First-principles data

formula & space group & system & functional & remark & surface energy σ [J m⁻²] & measured \\
\hline
Bi₄GeTe₇ & P3̄m1, no. 164 & (101̄4) surface & r²SCAN+D4 & - & 0.37 & - \\
elemental silver (Ag) & Fm3̄m, no. 225 & (311) surface, 4.9-Å-thick slab & EAM (force field) & - & 0.75 & Ag (Fm-3m): mean surface energy = 1.14 J/m² (crystal-vapor) \\
Zn2BeIn4Te9 & C2 & (001) surface & r²SCAN+rVV10 & - & 0.52 & - \\
Nb19Ge5 & Pmmm & (112) surface & DFT (r2SCAN) & - & 2.19 & - \\
V₃SbO₁₀ & P4/n, no. 85 & (001) surface & r²SCAN+rVV10 & may be polar & 0.86 & - \\
VB₃ & R3̄m, no. 166 & (0001) surface, outermost layer B, subsurface B and V & DFT (r2SCAN) & - & 4.05 & - \\
V₅WRu₄ & P4/mmm, no. 123 & (101) surface, 11.7-Å-thick slab & DFT (r2SCAN) & - & 3.08 & - \\
arsenopyrite-type RuSbTe & P21/c & (100) surface & DFT (r2SCAN) & - & 0.93 & - \\
rock-salt lanthanum mononitride & Fm3̄m, no. 225 & (210) surface & DFT (r2SCAN) & - & 0.87 & - \\
Pd₅AgHg₂ & P4/mmm, no. 123 & (112) surface & DFT (r2SCAN) & - & 1.19 & - \\
Sm(SeO4)(OH) & P-1 & (001) surface & r²SCAN+rVV10 & - & 0.46 & - \\
Au₃Hg & Pmma, no. 51 & (013) surface & DFT (r2SCAN) & - & 0.54 & - \\